Computed values

Calculations on Ag<sub>6</sub>Zn<sub>6</sub>In [Immm] with DFT (r2SCAN) yield a bulk modulus K of 93 GPa.

Calculations on a silver atom occupying a rhodium lattice site (Ag<sub>Rh</sub>) in BaRh<sub>2</sub>Zn [R-3m] (12.5% Ag doping) with DFT-PBEsol yield a mean density of states in a window of roughly ±0.4 eV centred on E<sub>F</sub> of 0.598 states/eV per atom.